1. HfTaV2S8 (space group P2/m), sheet, 2 layers: rev-vdW-DF2 cleavage energy 0.4 J/m²
2. AlCoFe2 (space group Immm, No. 71): r2SCAN mean Bader basin volume (Fe) 12.7 Å³, mean Bader basin volume (Co) 15.3 Å³, mean Bader basin volume (Al) 6.8 Å³
3. K0.5Na0.5TaO3/Ba0.5Pb0.5TiO3 heterostructure on LSAT(001): a dielectric-dependent hybrid + SOC hole barrier from the first layer into the second -1.43 eV, theoretical first layer's gap 4.09 eV, theoretical second layer's gap 2.38 eV
4. AlSc4FeCu2O10 (space group P-6m2, No. 187): r2SCAN+U formation energy -3.0 eV per atom
5. P-43m Cu3VSe4(110) on R-3m Ba3V2O8(01-12): r2SCAN+rVV10 shortest distance across 1.84 Å
6. RbO(011) [Immm] with an YAg(110) [Pm-3m] overlayer: r2SCAN+rVV10 shortest distance across 2.07 Å, interface dipole 3.52 eV
7. Pd4Ag2ZnGa (space group P4/mmm), on the lattice of Pd4Ag2ZnHg: WC density of states within about 0.2 eV of the Fermi level 0.301 states/eV per atom
8. Pt2Bi3Sb (space group P21): r2SCAN+rVV10 elastic constant (C11) 183 GPa, elastic constant (C12) 62.0 GPa, elastic constant (C13) 62.6 GPa, elastic constant (C22) 183 GPa, elastic constant (C23) 61.7 GPa, elastic constant (C33) 184 GPa
9. Pt2TlSe3 (space group P-3m1, No. 164), temperature: 900, bands: hse06, carriers: holes, doping: 19: perturbation theory (r2SCAN) electronic permittivity, as AMSET was given it 19.5
10. EuAg2Si2 (space group I4/mmm), -1.6% biaxial strain in the (110) plane: r2SCAN density of states within about 0.2 eV of the Fermi level 0.919 states/eV per atom, spin polarisation near the Fermi level 71.85 %, largest spin moment on one atom 6.409 μB
11. C14H12ClNO2 (space group P-1, No. 2): r2SCAN+rVV10 electrons per atom (filled shells, C 2p) 2.7, band centre from the valence band top (filled shells, C 2p) -4.98 eV, electrons per atom (filled shells, H 1s) 0.7, band centre from the valence band top (filled shells, H 1s) -5.90 eV, electrons per atom (filled shells, O 2p) 4.4, band centre from the valence band top (filled shells, O 2p) -3.76 eV
12. SnMn3Rb4Cl12 (space group Im-3m, No. 229): HSE06 sizes of the largest moments within atomic spheres (Mn) 4.42 μB